Computed values

formula; space group; method; remark; result
delafossite CuAlO₂; R-3m, no. 166; DFT-PBEsol; doubtful: it relaxed to a cell whose proportions differ from the given one's by over 8%; "unit-cell volume (hexagonal axes) 118.9 Å³; number of formula units Z 3; volume per atom 9.906 Å³"
YPd; Pm-3m; DFT-r2SCAN; -; unit-cell volume (2 atoms) 42.80 Å³
TiTaC₂; R-3m, no. 166; MACE-MPA-0 (machine-learned potential); -; "unit-cell volume (hexagonal axes) 256.1 Å³; number of formula units Z 6; volume per atom 10.67 Å³"
SiB₄P₃; P-43m, no. 215; DFT-r2SCAN; -; "unit-cell volume 95.28 Å³; number of formula units Z 1; volume per atom 11.91 Å³"
In₄PAs₃; R3m, no. 160; GFN1-xTB (tight binding); -; "unit-cell volume (hexagonal axes) 664.0 Å³; number of atoms in the cell 24; volume per atom 27.67 Å³"
cubic perovskite BaZrO₃; -; HSEsol; -; unit-cell volume (Z = 1) 72.05 Å³
Li₂MgSe₂; R3m, no. 160; r2SCAN+rVV10; -; unit-cell volume (hexagonal axes, Z = 6) 603.3 Å³
NbCo₂Al₃; P4/mmm, no. 123; SCAN; -; unit-cell volume (Z = 1) 77.33 Å³
ZnIn₂S₄; R3m, no. 160; r2SCAN+rVV10; -; "unit-cell volume (hexagonal axes) 953.4 Å³; number of atoms in the cell 42; volume per atom 22.70 Å³"
LiBa₂CuAs₂; P-6m2, no. 187; PET-MAD-S 1.6+D3(BJ) (machine-learned potential); -; "unit-cell volume 152.2 Å³; number of atoms in the cell 6"
Si₂Te₃; R-3m, no. 166; r2SCAN+D4; -; unit-cell volume (hexagonal axes, 15 atoms) 394.2 Å³
Ti2MnCo; P4/mmm; DFT-PBEsol; -; "unit-cell volume 50.26 Å³; number of formula units Z 1; volume per atom 12.57 Å³"
Sn₆NO; R-3, no. 148; DFT-r2SCAN; -; "unit-cell volume (hexagonal axes) 518.5 Å³; number of atoms in the cell 24"
Ba₂NdBiO₆; C2/m, no. 12; DFT-PBE; -; unit-cell volume (20 atoms) 342.4 Å³
γ-Si3N4; Fd-3m; PET-MAD-S 1.6+D3(BJ) (machine-learned potential); -; "unit-cell volume (56 atoms) 456.6 Å³; volume per atom 8.154 Å³"
TiNb₅Co₃Ni₃; Imm2, no. 44; DFT-PBEsol; -; "unit-cell volume 326.2 Å³; number of atoms in the cell 24; volume per atom 13.59 Å³"
Mg₃Zn₉Al₂; Immm, no. 71; DFT-PBEsol; -; "unit-cell volume 456.0 Å³; number of formula units Z 2"
Al₄B₂N₄AsP; Cm, no. 8; PET-OMat-S (machine-learned potential); -; "unit-cell volume (Z = 2) 278.0 Å³; volume per atom 11.58 Å³"
PtCu₃; Pm-3m, no. 221; EAM (force field); -; unit-cell volume (Z = 1) 47.19 Å³
Li2MgHfO4; P2/c; DFT-r2SCAN; -; "unit-cell volume (Z = 2) 159.2 Å³; volume per atom 9.950 Å³"
Hf₂N₂Se; P-3m1, no. 164; DFT-PBEsol; -; "unit-cell volume 73.04 Å³; number of atoms in the cell 5; volume per atom 14.61 Å³"
KCO₂H; Cmcm, no. 63; vdW-DF-cx; -; "unit-cell volume 271.3 Å³; number of atoms in the cell 20"
hexagonal HoH₃O₃; -; DFT-PBEsol; -; "unit-cell volume 117.2 Å³; number of formula units Z 2; volume per atom 8.369 Å³"
CrAl; P4/nmm, no. 129; SCAN+rVV10; -; "unit-cell volume 50.93 Å³; number of formula units Z 2"
C₂H₂BClF₃N; P-1, no. 2; HSE06+D3(BJ); -; unit-cell volume (Z = 4) 513.6 Å³
La₄Au₉Al₁₃; P-6m2, no. 187; DFT-r2SCAN; -; "unit-cell volume 510.6 Å³; number of atoms in the cell 26"
AuScO2; P63/mmc; r2SCAN+rVV10; -; "unit-cell volume 109.1 Å³; number of atoms in the cell 8"
Cu₂HgSiS₂Se₂; Fmm2, no. 42; DFT-PBEsol; -; "unit-cell volume (32 atoms) 654.0 Å³; volume per atom 20.44 Å³"
BaTmMn2O6; Pmn21; PBE+U; -; "unit-cell volume 241.4 Å³; number of atoms in the cell 20; volume per atom 12.07 Å³"
Mg3HgTe4; P-43m; DFT-r2SCAN; -; "unit-cell volume (8 atoms) 273.4 Å³; volume per atom 34.18 Å³"
SnSe₃; I4/mmm, no. 139; r2SCAN+rVV10; -; unit-cell volume (8 atoms) 195.4 Å³
SrMg2As2; P-3m1; DFT-r2SCAN; -; unit-cell volume (5 atoms) 125.0 Å³